Simulation summary

r2SCAN+rVV10 with HSE06 band edges predicts that MgGeP$_{2}$(100) (I$\bar{4}$2d) on top of MgGeAs$_{2}$(100) (I$\bar{4}$2d), fit 3 (remark: not checked against measurements) has a valence offset (film less substrate) of -0.49 eV and a conduction offset (film less substrate) of 0.09 eV.
r2SCAN+rVV10 with HSE06 band edges gives MoTe$_{2}$(0001) (P6$_{3}$/mmc) on top of MgV$_{2}$O$_{6}$(201) (C2/m) a valence offset (film less substrate) of 3.17 eV and a conduction offset (film less substrate) of 0.40 eV.
r2SCAN+rVV10 with HSE06 band edges predicts that GaS(0001) (P6$_{3}$/mmc) on top of Li$_{2}$S(111) (Fm$\bar{3}$m) has a valence offset (film less substrate) of -0.780 eV and a conduction offset (film less substrate) of -2.83 eV.
r2SCAN+rVV10 with HSE06 band edges gives AlGaAs$_{2}$(100) (P$\bar{4}$m2) [zincblende (110)] on top of Bi$_{2}$In$_{4}$S$_{9}$(001) (P2$_{1}$/m) a valence offset (film less substrate) of 1.12 eV.